r2SCAN+rVV10 run on ZrMo2O8 (zirconium molybdenum oxide) (P-3m1, #164), neutral molybdenum vacancy, Mo-rich growth conditions finished: defect formation energy = 11.85 eV
DFT-r2SCAN run on FeLa4S10Sb2 (Pbcm, #57), neutral sulfur vacancy, lattice site 8e, (x, y, z) = (0.21, 0.59, 0.6), at the S-rich chemical potential finished: defect formation energy = 1.90 eV
mBEEF run on Sr2Ni4AlGe3 (strontium nickel aluminum germanide) (P-4m2, #115), neutral aluminum on the nickel site (site 2 of 3), 30-atom simulation cell, with respect to the elemental phases (remark: doubtful: it includes the strain energy of another functional's geometry) finished: defect formation energy = 0.12 eV
r2SCAN+D3(BJ) run on CN3S3Sc8 (R-3m, #166), neutral nitrogen vacancy, 30-atom simulation cell, with respect to the elemental phases (remark: doubtful: it includes the strain energy of another functional's geometry) finished: defect formation energy = 4.85 eV
DFT (LDA) run on Mg12InSn3 (P4/mmm), neutral Mg vacancy (site 5 of 5), 32-atom cell, from the pure elements (remark: doubtful: it includes the strain energy of another functional's geometry) finished: defect formation energy = 0.74 eV
DFT-r2SCAN run on SrMg2N2 (strontium magnesium nitride) (P-3m1, #164), neutral strontium vacancy, Sr-rich growth conditions finished: defect formation energy = 4.87 eV
DFT-HSE06 run on Hf2SSe5Ta, neutral selenium vacancy (site 1 of 5) in a sheet, 27-atom simulation cell, with respect to the elemental phases (remark: doubtful: it includes the strain energy of another functional's geometry) finished: defect formation energy = 3.01 eV
DFT-r2SCAN run on Mn4Al11 (P-1), neutral Al vacancy, site 2i at 0.07 0.84 0.32, Al-rich finished: defect formation energy = 1.07 eV
r2SCAN+rVV10 run on NaBiHf2O6 (sodium bismuth hafnium oxide) (R3, #146), neutral sodium on the hafnium site (site 2 of 2), 40-atom simulation cell, with respect to the elemental phases finished: defect formation energy = 10.68 eV
r2SCAN+SOC run on Hf3SSe3Te2 (P3m1, #156), neutral sulfur vacancy, 36-atom simulation cell, with respect to the elemental phases (remark: doubtful: it includes the strain energy of another functional's geometry) finished: defect formation energy = 4.72 eV
r2SCAN+rVV10 run on Pb3S3SeSn (R3m, #160), neutral sulfur on the selenium site, 32-atom simulation cell, with respect to the elemental phases (remark: doubtful: the cells may differ in a second way, such as a distortion that only some of them made, so their differences needn't come from the stated change) finished: defect formation energy = -0.13 eV
DFT-r2SCAN run on intermetallic FeNi2Pt3 (Cmmm, #65), neutral iron vacancy, Fe-rich growth conditions finished: defect formation energy = 1.66 eV